When BiMgInBr6 (space group P-31c) is calculated with HSE06, the calculated band gap is 3.04 eV.